DFT results

Within MACE-MPA-0 (machine-learned potential), ordered Zr$_{0.75}$Ti$_{0.25}$Se$_{2}$ (#215) is found to have a volume of the conventional unit cell of 285.9 Å³ and a number of atoms in the cell of 12.
Ti$_{5}$Ru$_{4}$Al (#123) was studied in r2SCAN+rVV10, where its unit cell volume (Z = 1) equals 145.9 Å³.
AgAu$_{3}$O$_{6}$ (#1) was studied in GGA-PBEsol, where its unit cell volume (Z = 1) equals 129.6 Å³ and its volume per atom equals 12.96 Å³.
NiAs-type CrTe (#194) was studied in PET-OMat-S (machine-learned potential), where its conventional cell volume (4 atoms) equals 93.15 Å³.
AgBaBiS3 (P21/m) was studied in r2SCAN+rVV10, where its cell volume V equals 310.3 Å³ and its number of atoms in the cell equals 12.
Within GFN1-xTB (tight binding), ordered WS$_{0.5}$Se$_{1.5}$ (#156) is found to have a cell volume V (6 atoms) of 109.9 Å³.
Within r2SCAN+rVV10, Ir$_{3}$Pt$_{2}$P$_{2}$ (#47) is found to have a unit cell volume of 406.0 Å³, a number of formula units Z of 4 and a volume per atom of 14.50 Å³.
Within r²SCAN, Ti$_{2}$Si$_{3}$ (#69) is found to have a unit-cell volume of 585.6 Å³ and a number of atoms in the cell of 40.